We ran PBEsol+DMFT at 600 K with a fixed double counting, paramagnetic on L12 VPt3 (double counting: fixed, kelvin: 600) and found that its paramagnet's gap by DMFT is 0.0 eV, its mass enhancement by DMFT is 2.1, its electronic heat capacity coefficient γ by DMFT, per formula unit is 42.7 mJ/(mol K²), its paramagnet's largest lasting local moment along one axis by DMFT is 1.4 μB and its largest instantaneous local moment along one axis by DMFT is 2.22 μB. When FrFeF3 (space group C2/c) (double counting: following, kelvin: 600) is calculated with PBEsol+DMFT at 600 K, paramagnetic, the paramagnet's gap by DMFT is 4.3 eV, the paramagnet's largest lasting local moment along one axis by DMFT is 3.9 μB and the largest instantaneous local moment along one axis by DMFT is 3.93 μB. We ran PBEsol+DMFT at 600 K with no U on the anions, paramagnetic on Mn3Pd2F10 (space group P42/mnm) (double counting: following, kelvin: 600) and found that its paramagnet's gap by DMFT is 3.1 eV, its paramagnet's largest lasting local moment along one axis by DMFT is 4.8 μB and its largest instantaneous local moment along one axis by DMFT is 4.86 μB. We ran PBEsol+DMFT at 600 K with a fixed double counting, paramagnetic on Mn3Ir5P (space group P4/nmm) (double counting: fixed, kelvin: 600) and found that its paramagnet's gap by DMFT is 0.0 eV, its paramagnet's largest lasting local moment along one axis by DMFT is 3.1 μB and its largest instantaneous local moment along one axis by DMFT is 3.40 μB.